Q: What does DFT-PBEsol give for the (311) ScMgRhSn surface (space group F-43m) (remark: may be polar)?
A: The surface energy γ is 1.13 J/m^2.

Q: What does DFT (r2SCAN) give for BaMg2Au4Al (space group R-3m)?
A: The Ba-site Vzz is -3.74 ×10²¹ V/m², the Ba quadrupolar asymmetry parameter ηQ is 0.00, the unsigned quadrupole coupling constant (QCC) of Ba is 21.3 MHz, the highest-frequency Ba NQR line is 10.7 MHz, the Mg-site Vzz is 0.97 ×10²¹ V/m² and the Mg quadrupolar asymmetry parameter ηQ is 0.00.

Task: estimate the DFT (r2SCAN) result for Sr3CuNbN4 (space group Pnna) (no spin).
Answer: mean atomic volume 16.8 Å³/atom

Q: What does DFT-PBEsol give for Sc4InN5 (space group Immm)?
A: The harmonic average of the effective mass of holes over crystal directions is 0.459 mₑ, the G_VRH is 141.8 GPa, the VRH Young's modulus is 345.9 GPa, the Poisson's ratio (Hill) is 0.220 and the polycrystalline longitudinal elastic wave velocity vl is 8.649 km s⁻¹.